DFT results

NbAgCo$_{4}$ (space group #216) was studied in PBEsol+DMFT, where its electronic heat capacity coefficient γ equals 45.510 mJ/(mol K²).
Within r²SCAN, HfIr3Zn2 (space group Cmmm) is found to have an energy above hull of 23 meV/atom, a cohesive energy of 5.74 eV/atom, a states at Fermi level of 0.19 per eV per atom, an unenhanced Sommerfeld coefficient of 2.64 mJ/(mol K²), a density of 16.62 g/cm³ and a formation energy with spin-orbit coupling of -0.609 eV/atom.
Within r2SCAN+rVV10, harmonic, SnAsS (space group P-1) is found to have a ratio of the lowest phonon gap's upper edge to its lower (1 if there is no gap) by r2SCAN of 1.1, a zero-point energy by r2SCAN of 31.5 meV per atom and a vibrational entropy at 298 K by r2SCAN of 110.1 J/(mol K).
Within r²SCAN, YScF$_{6}$ (space group #225) is found to have a vibrational entropy (50 K) of 25.6 J/(mol K), a vibrational entropy (100 K) of 75.2 J/(mol K), a vibrational entropy (200 K) of 161.6 J/(mol K), a vibrational entropy (298 K) of 225.6 J/(mol K), a vibrational entropy (600 K) of 353.6 J/(mol K) and a vibrational entropy (1000 K) of 452.8 J/(mol K).
ZrTi$_{2}$Bi (space group #131) (double counting: fixed, bands: pbesol, kelvin: 600) was studied in PBEsol+DMFT at 600 K with a fixed double counting, where its magnetic ions' share of the states at the poorer edge of the gap by DMFT, taken as 0 if there is no gap or a wide band sets it equals 0.00 % and its electronic heat capacity coefficient by DMFT equals 24.68 mJ/(mol K²).
Within PBEsol+DMFT, Nb$_{2}$Mn$_{3}$Al (space group #194) is found to have an electronic heat capacity coefficient γ of 41.838 mJ/(mol K²).
Within r²SCAN, HfTi$_{2}$Ni$_{2}$Pd$_{2}$As$_{4}$ (space group #6) is found to have an energy above hull of 13 meV/atom, a cohesive energy of 4.84 eV/atom, a states at Fermi level of 0.14 per eV per atom, an unenhanced Sommerfeld coefficient of 3.7 mJ/(mol K²), a density of 8.49 g/cm³ and a formation energy with spin-orbit coupling of -0.778 eV/atom.
IrSe$_{2}$F (space group #12) was studied in r²SCAN, where its vibrational entropy (50 K) equals 10.8 J/(mol K), its vibrational entropy (100 K) equals 36.4 J/(mol K), its vibrational entropy (200 K) equals 84.4 J/(mol K), its vibrational entropy (298 K) equals 119.2 J/(mol K), its vibrational entropy (600 K) equals 185.6 J/(mol K) and its vibrational entropy (1000 K) equals 235.6 J/(mol K).
Within PBEsol+DMFT, Co$_{3}$CuAl$_{2}$ (space group #156) is found to have an electronic heat capacity coefficient γ of 42.570 mJ/(mol K²).
Y$_{3}$Au$_{4}$Al$_{7}$ (space group #12) was studied in r²SCAN, where its energy above hull equals 0.0 meV/atom, its cohesive energy equals 4.41 eV/atom, its states at Fermi level equals 0.28 per eV per atom, its unenhanced Sommerfeld coefficient equals 9.1 mJ/(mol K²), its density equals 7.75 g/cm³ and its formation energy with spin-orbit coupling equals -0.780 eV/atom.
YCo$_{2}$P$_{2}$ (space group #139) ((100) in-plane biaxial strain of -0.8%) was studied in PBEsol+DMFT, where its electronic heat capacity coefficient γ equals 28.195 mJ/(mol K²).
VNi$_{5}$Zn$_{4}$ (space group #123) was studied in r²SCAN, where its energy above hull equals 10 meV/atom, its cohesive energy equals 3.62 eV/atom, its states at Fermi level equals 0.49 per eV per atom, its unenhanced Sommerfeld coefficient equals 11.5 mJ/(mol K²) and its density equals 8.69 g/cm³.
Within r²SCAN, Ca2MgRuO6 (space group C2/m) is found to have an energy above hull of 19 meV/atom, a cohesive energy of 5.28 eV/atom, a states at Fermi level of 0.42 per eV per atom, an unenhanced Sommerfeld coefficient of 9.9 mJ/(mol K²) and a density of 4.40 g/cm³.
Within r²SCAN, Sr2LaAl2O7 (space group I4/mmm) is found to have an energy above hull of 36 meV/atom, a cohesive energy of 6.09 eV/atom, a states at Fermi level of 0.46 per eV per atom, an unenhanced Sommerfeld coefficient of 12.8 mJ/(mol K²) and a density of 5.53 g/cm³.
Ca4Al6O12Te (space group I-43m) was studied in a learned potential, quasi-harmonic to first order, at constant pressure, without any electrons' part, on a structure that the potential relaxed and DFT didn't, where its heat capacity at constant pressure at 300 K by a learned potential equals 405 J/(mol K).
Within r²SCAN, Ag4OF (space group P2/m) is found to have an energy above hull of 61 meV/atom, a cohesive energy of 2.97 eV/atom, a states at Fermi level of 0.21 per eV per atom, an unenhanced Sommerfeld coefficient of 3.00 mJ/(mol K²) and a density of 8.90 g/cm³.
amorphous Ni$_{0.45}$P$_{0.23}$Si$_{0.18}$Cu$_{0.14}$ was studied in r²SCAN (remark: a learned potential made the glass), where its vibrational entropy at 300 K equals 3.37 k_B per atom and its zero-point energy equals 42.0 meV/atom.
Within r²SCAN, Sr3LaNb3O12 (space group R3) is found to have a vibrational entropy (50 K) of 34 J/(mol K), a vibrational entropy (100 K) of 122 J/(mol K), a vibrational entropy (200 K) of 293 J/(mol K), a vibrational entropy (298 K) of 431 J/(mol K), a vibrational entropy (600 K) of 722 J/(mol K) and a vibrational entropy (1000 K) of 954 J/(mol K).
Within PBEsol+DMFT, Rh$_{5}$Co (space group #123) is found to have an electronic heat capacity coefficient γ of 36.558 mJ/(mol K²).
Hf3FeIr2 (space group P4/mmm) (-2.4% biaxial strain in the (001) plane) was studied in PBEsol+DMFT, where its electronic heat capacity coefficient γ equals 19.896 mJ/(mol K²).
Hf8Co2Pt (space group C2/m) was studied in r²SCAN, where its energy above hull equals 112 meV/atom, its cohesive energy equals 6.27 eV/atom, its states at Fermi level equals 0.55 per eV per atom, its unenhanced Sommerfeld coefficient equals 14.4 mJ/(mol K²), its density equals 13.55 g/cm³ and its formation energy with spin-orbit coupling equals -0.273 eV/atom.
Within GGA-PBEsol, Sc2CuRu (space group P4/mmm) is found to have a mean linear thermal expansion coefficient at 300 K of 10.54 10⁻⁶/K, a mean Grüneisen parameter at 300 K of 1.652, a heat capacity at constant pressure at 300 K of 96.88 J/(mol K) and an entropy at 298.15 K of 130.72 J/(mol K).
Within r²SCAN, GaB$_{2}$NP$_{2}$ (space group #156) is found to have a lowest optical phonon at the zone centre (negative if imaginary) of 143.9 cm⁻¹, a mean linear thermal expansion coefficient at 300 K of 3.365 10⁻⁶/K, a thermal expansion coefficient across the c axis at 300 K of 3.496 10⁻⁶/K, a thermal expansion coefficient along the c axis at 300 K of 3.103 10⁻⁶/K, a mean Grüneisen parameter at 300 K of 0.776 and a heat capacity at constant pressure at 300 K of 94.32 J/(mol K).
Within PBEsol+DMFT, the (100) surface plane of Ti$_{2}$VC$_{3}$ (space group #139) (6.0-Å-thick slab) is found to have an electronic heat capacity coefficient γ of 9.390 mJ/(mol K²).